Computed values

[r2SCAN+D3(BJ)] Sr8PtBi5 (space group I-4), neutral v_Bi (site 2 of 2), 28-atom cell: near-Fermi-level density of states (DOS, window half-width ≈ 0.4 eV) = 0.170 states/eV per atom
[GFN1-xTB (tight binding)] SiGe (space group P-3m1), +0.75% biaxial strain in the (0001) plane: E(ε) − E(0) = 1.317 meV/atom, mean in-plane normal stress in the tension-positive convention = 1.223 GPa
[DFT-r2SCAN] hafnium monosilicide–silicon(110) interface, with interfacial Sb: interface energy = 1.52 J m⁻²
[DFT-PBEsol] Ra2SrSe3 (space group Immm): static k value = 14